B27-TiB, uniaxial strain ε = +3% along [100]
functional: HSE06
density of states N(E) averaged over approximately EF ± 0.2 eV: 0.339 states/eV per atom
strain-induced change in total energy: 12.45 meV per atom
uniaxial stress σ (positive in tension): 12.45 GPa

ScNb6Cl18 (space group R-3)
functional: r2SCAN+rVV10
electric field gradient Vzz at Sc: -0.28 ×10²¹ V/m²
(Vxx − Vyy)/Vzz at the Sc site: 0.00
modulus of the scandium nuclear quadrupole coupling e²Qq/h: 1.48 MHz
highest nuclear quadrupole resonance frequency of scandium: 0.317 MHz
electric field gradient Vzz at Nb: -6.50 ×10²¹ V/m²
(Vxx − Vyy)/Vzz at the Nb site: 0.03

La2Zn3Ga4Al (space group P-4m2)
functional: r2SCAN
La 5d orbital occupancy per atom: 2.4
centre of gravity of the occupied La 5d states with respect to the Fermi energy: -2.41 eV
La 4f orbital occupancy per atom: 0.2
centre of gravity of the occupied La 4f states with respect to the Fermi energy: -1.62 eV
Zn 3d orbital occupancy per atom: 9.9
centre of gravity of the occupied Zn 3d states with respect to the Fermi energy: -7.69 eV

intermetallic Mg2Zn3 (space group #64)
functional: r2SCAN
Zn 3d partial density of states at the Fermi level per eV per Zn atom: 0.004

HoIr (space group Pm-3m)
functional: optB88-vdW
remark: 4f moments left out
spin moment per Ir atom: 0.00 μB

intermetallic NiCo2In3 (space group #123)
functional: HSE12s
remark: doubtful
atomic volume: 16.7 Å3/atom

intermetallic IrAl5 (space group #47)
functional: MGGAC
density of states N(E) averaged over approximately EF ± 0.2 eV: 0.338 states/eV per atom

Ca2Si (001) with a monoclinic HfZrO4 (001) [ferroelectric hafnia (100)] overlayer, fit 2
functional: r2SCAN+rVV10 with HSE06 band edges
valence band lineup (HfZrO4 measured from Ca2Si): -4.74 eV
conduction band lineup (HfZrO4 measured from Ca2Si): 0.300 eV